Calculated properties

| Formula | Symmetry | Theory | rms thermal displacement of O atoms parallel to c at 298 K [Å] | rms vibrational amplitude of oxygen in a direction perpendicular to c at 298 K [Å] |
|---|---|---|---|---|
| Cs₃GdSb₂O₆ | P3̄m1, #164 | DFT (r2SCAN) | 0.140 | 0.104 |